DFT results

glassy Si$_{0.62}$B$_{0.17}$Y$_{0.11}$Al$_{0.1}$O$_{1.316}$N$_{0.329}$; r2SCAN+rVV10 (remark: a learned potential made the glass); phonon heat capacity C$_v$(500 K) in the harmonic approximation: 0.900 J g⁻¹ K⁻¹; phonon heat capacity C$_v$(600 K) in the harmonic approximation: 0.960 J g⁻¹ K⁻¹